DFT results

GaIn<sub>2</sub>F<sub>5</sub> (space group P4/mmm)
functional: r²SCAN
bulk/shear modulus ratio: 2.95
P-wave velocity V<sub>P</sub>: 3.10 km s⁻¹
speed of sound (transverse waves): 1.50 km s⁻¹
average acoustic velocity: 1.68 km s⁻¹
Debye temperature (Θ<sub>D</sub>): 189 K
theoretical minimum κ<sub>L</sub>: 0.48 W/m-K

Ga7AlSe5S3 (space group P3m1)
functional: PBEsol+D3
calculated E<sub>gap</sub>: 1.23 eV

Be<sub>2</sub>NbC<sub>2</sub> (space group P6<sub>3</sub>/mmc)
functional: PBEsol with the coupling to phonons
γ: 8.17 mJ/(mol K²)

CrAlCa<sub>2</sub>O<sub>5</sub> (space group Ima2)
functional: r²SCAN
antiferromagnetic ordering temperature: 185 K
mean-field transition temperature T<sub>MF</sub>: 395 K
Curie-Weiss temperature θ<sub>CW</sub>: -411 K
spin-wave bandwidth: 70 meV
maximum spin wave speed c<sub>max</sub>: 30 km s⁻¹
minimum spin-wave velocity: 4.4 km s⁻¹

SnI<sub>2</sub> (tin(II) iodide) (space group C2/m)
functional: r²SCAN+rVV10
effective mass of electrons: 0.42 m₀

LaK<sub>2</sub>RbBr<sub>6</sub> (space group R3), substitutional Ba on the La site, on 1 of 4 sublattice sites
functional: rev-vdW-DF2
remark: doubtful: it includes the strain energy of another functional's geometry
substitution energy: 2.68 eV

PtSO4 (space group P42/m), holes
functional: HSE06+SOC
thermopower at 900 K for a doping level of 1e+18 cm⁻³: 837 μV/K
thermopower at 900 K for a doping level of 1e+19 cm⁻³: 638 μV/K
thermopower at 900 K for a doping level of 1e+20 cm⁻³: 440 μV/K
thermopower at 900 K for a doping level of 1e+21 cm⁻³: 243 μV/K

VRhAs (space group Pnma)
functional: r²SCAN
mean atomic volume: 14.7 Å3/atom

AlCo<sub>2</sub>Ta<sub>2</sub>Sb (space group I-42d), temperature: 600 K
functional: r²SCAN
intragrain lattice thermal conductivity along a for a grain size of 100 nm: 5.6 W/m-K
b-axis κ<sub>ph</sub> within one 100 nm crystallite: 5.6 W/m-K
c-axis lattice thermal conductivity of a single 100 nm grain: 4.5 W/m-K

NbLaBa<sub>2</sub>O<sub>6</sub> (space group C2/m), La on the Nb site
functional: r²SCAN with HSE06 band edges
remark: further charges may be stable
0–0 transition energy for electron capture starting from charge state -1: 3.25 eV
reorganisation energy λ for electron capture by a centre of charge -1: 0.47 eV
mean phonon energy ħω for electron capture at q = -1: 61 meV
lower bound to the Huang-Rhys S factor for electron capture at a centre in charge state -1: 7.8
classical energy barrier to non-radiative electron capture by the defect in charge state -1: 4.07 eV
E<sub>em</sub> (radiative e⁻ capture, initial charge -1): 2.78 eV

tetragonal ScHgIn2 (space group P4/mmm, #123)
functional: r²SCAN
mean atomic volume: 22.1 Å3/atom

CrGa<sub>3</sub>Cd<sub>2</sub>O<sub>8</sub> (space group R-3m)
functional: r²SCAN+U
distance between the nearest gallium and oxygen atoms: 2.01 angstrom
distance between the nearest chromium and oxygen atoms: 2.02 angstrom
distance between the nearest cadmium and oxygen atoms: 2.14 angstrom

monoclinic UBr3Cl (space group C2/m, #12)
functional: r²SCAN+rVV10
energy above hull (E<sub>hull</sub>): 17 meV/atom
cohesive energy: 4.09 eV/atom
D<sub>calc</sub>: 5.17 g/cm³
formation energy per atom including spin-orbit coupling: -1.740 eV/atom
experiment: UBr3Cl (phase not stated): formation enthalpy -220.1 kcal/mol (298 K, relative to gaseous Br2 or I2, inferred from tabulated entropies)

Mg2SeS (space group P-4m2), interstitial N
functional: r²SCAN, against HSE06's band edges
donor ionization energy: 2.74 eV
acceptor charge transition level referenced to the VBM: 2.19 eV
distance of the deepest charge transition level from the closer band edge: 1.64 eV

CrAlMnO<sub>4</sub> spinel (space group Imma)
functional: r²SCAN+U
effective density of states in the valence band at 300 K: 3.7e+19 cm^-3
VB1–VB2 splitting in the spin channel of the VBM: 0.02 eV
absolute VBM↑–VBM↓ separation: 0.56 eV

Y<sub>3</sub>Te<sub>2</sub>Se (space group C2/m)
functional: r²SCAN+rVV10
small-sphere absorption in water over the 400–700 nm range: 31 μm²/μm³
small-sphere absorption in water over the 700–1350 nm range: 8.7 μm²/μm³